DFT-r2SCAN gives MgTi2V2N5 (space group C2/m) a crystal density of 5.21 g/cm^3, an E_hull (compound itself excluded from the hull) of 22 meV per atom, an atomization energy per atom of 5.98 eV per atom and a Fermi-level density of states of 0.10 per eV per atom.
r²SCAN+rVV10 shifted to the HSE06 gap gives C12H10Br3N3O2 (space group P-1) a calculated onset–gap separation (E_onset − E_gap) of 0.06 eV, a photon energy at which the direct absorption coefficient reaches 10 μm⁻¹ of 2.03 eV and an ideal solar cell efficiency η (thickness L = 0.5 μm, direct absorption) of 19.8 %.
r²SCAN+rVV10 gives Sr4TlSb3O (space group I4/mcm) a heat of formation of -1.5 eV per atom.
DFT-r2SCAN gives Co4Pt (space group I4/m) a 450 nm reflectance of 62 %, a 550 nm reflectance of 63 %, a 633 nm reflectance of 65 % and a 650 nm reflectance of 66 %.
r²SCAN+rVV10 predicts that Ba5CuC2O2 (space group Pm) has a heat of formation of -1.1 eV per atom.
r²SCAN+rVV10 gives Ba2BiSbTe5 (space group Cmc21) a PDOS(EF) of barium 5d orbitals per eV per atom of Ba of 0.025, a PDOS(EF) of bismuth 6s orbitals per eV per atom of Bi of 0.001, a PDOS(EF) of bismuth 6p orbitals per eV per atom of Bi of 0.13, a PDOS(EF) of antimony 5s orbitals per eV per atom of Sb of 0.035, a PDOS(EF) of antimony 5p orbitals per eV per atom of Sb of 0.12 and a PDOS(EF) of tellurium 5s orbitals per eV per atom of Te of 0.006.
DFT-r2SCAN predicts that NbCrB3 (space group Cmcm) has a g(EF) of 0.36 per eV per atom.
r²SCAN+rVV10 gives K3Na3PbI8 (space group R-3m) a magnitude of the Na quadrupole coupling constant of 0.134 MHz, a Na NQR frequency ν_NQR (highest line) of 0.070 MHz, a lead electric field gradient (Vzz) of 1.31 ×10²¹ V/m² and a η of the EFG at Pb of 0.00.
DFT-r2SCAN gives KPb2F5 (space group Cmcm) a hole effective mass along a of 1.0 m_e, an effective hole mass along the crystallographic c axis of 1.3 m_e and a mh* (∥ b) of 18 m_e.
r²SCAN+rVV10 gives cubic K3OI(100) deposited on trigonal SnS2(0001) a work of separation per unit area of 0.54 J/m2, a minimum atom–atom distance between film and substrate of 3.13 Å and an interface dipole of -2.62 eV.
r²SCAN+SOC predicts that mobile electrons in Ge2Se3S (space group Cm) has a thermoelectric power at room temperature and a carrier density of 1e+18 cm⁻³ of -411 μV/K, a thermoelectric power at room temperature and a carrier density of 1e+19 cm⁻³ of -220 μV/K and a thermoelectric power at room temperature and a carrier density of 1e+20 cm⁻³ of -73 μV/K.
r²SCAN+rVV10 predicts that C18H26CuN4O4 (space group P-1) has a mean net atomic charge of N from Bader analysis of -1.30 e, a mean net atomic charge of H from Bader analysis of 0.06 e, a mean net atomic charge of Cu from Bader analysis of 1.15 e, a mean net atomic charge of C from Bader analysis of 0.41 e and a mean net atomic charge of O from Bader analysis of -1.25 e.